First-principles data

[HSE06] CrZrSnO6 (P42nm): sizes of the largest moments within atomic spheres (Cr) = 1.74 μB
[HSE06] Rb2MnU3O11 (rubidium manganese uranium oxide) (R-3c): sizes of the largest moments within atomic spheres (Mn) = 4.30 μB